DFT results

| compound | space group | theory | result |
|---|---|---|---|
| tetragonal Pt$_5$AuP (platinum gold phosphide) | P4/mmm, no. 123 | DFT-r2SCAN | volume of the unit cell 109.4 Å³; number of formula units Z 1 |
| orthorhombic Lu$_2$Sc$_2$S$_4$BrCl$_3$ | Fmm2, no. 42 | PET-OMAD-S+D3(BJ) (machine-learned potential) | cell volume 1100 Å³; number of formula units Z 4 |
| perovskite KCoF$_3$ | - | MS2 | cell volume (5 atoms) 67.10 Å³; volume per atom 13.42 Å³ |
| monoclinic Fe$_3$Pd$_4$ intermetallic | C2/m, no. 12 | DFT-r2SCAN | cell volume V 195.2 Å³; number of atoms in the cell 14 |
| monoclinic Sr$_2$ZnO$_2$I$_2$ | C2/m, no. 12 | DFT-r2SCAN | cell volume 351.5 Å³; number of formula units Z 2 |
| 3C-SiC | F-43m | DFT-r2SCAN | unit cell volume 82.56 Å³; number of atoms in the cell 8 |
| AlIr2O6 | P42/mnm | DFT-r2SCAN | volume of the unit cell (18 atoms) 180.5 Å³ |
| Nb6CO2 | P-31m | DFT-r2SCAN | conventional cell volume (Z = 1) 124.0 Å³; volume per atom 13.78 Å³ |
| YZn15V16O48 | P1 | r2SCAN+U | unit cell volume 859.2 Å³; number of atoms in the cell 80 |
| BaSr2CaSe4 | P2/m | AM05 | unit cell volume (8 atoms) 244.4 Å³ |
| hexagonal MgO (magnesium oxide) | P6$_3$/mmc, no. 194 | DFT-r2SCAN | unit cell volume (16 atoms) 149.3 Å³ |
| rhombohedral Cd$_3$HgS$_2$Se$_2$ | R3m, no. 160 | PET-OMat-S (machine-learned potential) | cell volume V (hexagonal axes, 24 atoms) 676.8 Å³; volume per atom 28.20 Å³ |